Simulation summary

[AM05] calcium magnesium oxide Ca3MgO (space group Pm-3m, #221): cell volume (Z = 1) = 119.9 Å³